Q: What does r2SCAN meta-GGA give for W4Mo5 (I4/mmm)?
A: The optical dielectric constant (real part, 633 nm) is 3.7 and the imaginary part of the dielectric function at 633 nm is 30.

Q: What does r2SCAN meta-GGA give for Ca2Ni6BP (R-3m)?
A: The optical dielectric constant (real part, 633 nm) is -4.8 and the imaginary part of the dielectric function at 633 nm is 14.

Q: What does r2SCAN meta-GGA give for Mg8Pt2Ga (C2/m)?
A: The optical dielectric constant (real part, 633 nm) is -20 and the imaginary part of the dielectric function at 633 nm is 22.

Task: estimate the r2SCAN meta-GGA result for CaY3Pd4 (P4/mmm).
Answer: optical dielectric constant (real part, 633 nm) -8.2 and imaginary part of the dielectric function at 633 nm 8.6

Task: estimate the r2SCAN meta-GGA result for Ba4RhGa3 (Pmm2).
Answer: optical dielectric constant (real part, 633 nm) 1.1 and imaginary part of the dielectric function at 633 nm 15

Task: estimate the r2SCAN meta-GGA result for Ca2InGa (P4/mmm).
Answer: optical dielectric constant (real part, 633 nm) -13 and imaginary part of the dielectric function at 633 nm 11

Task: estimate the r2SCAN meta-GGA result for L12 MnPt3.
Answer: optical dielectric constant (real part, 633 nm) -3.6 and imaginary part of the dielectric function at 633 nm 22

Task: estimate the r²SCAN+rVV10 result for Y4Ni3Bi8 (P-4m2).
Answer: optical dielectric constant (real part, 633 nm) 0.15 and imaginary part of the dielectric function at 633 nm 10

Task: estimate the r2SCAN meta-GGA result for CrMnCoGe (F-43m).
Answer: optical dielectric constant (real part, 633 nm) 19 and imaginary part of the dielectric function at 633 nm 16

Q: What does r2SCAN meta-GGA give for Li4Au5 (I4/mmm)?
A: The optical dielectric constant (real part, 633 nm) is -14 and the imaginary part of the dielectric function at 633 nm is 14.

Q: What does r2SCAN meta-GGA give for Hf2Co3Si4 (Cmce)?
A: The optical dielectric constant (real part, 633 nm) is 2.6 and the imaginary part of the dielectric function at 633 nm is 16.

Task: estimate the r2SCAN meta-GGA result for Co3Cu2Al8 (Cmmm).
Answer: optical dielectric constant (real part, 633 nm) -2.5 and imaginary part of the dielectric function at 633 nm 13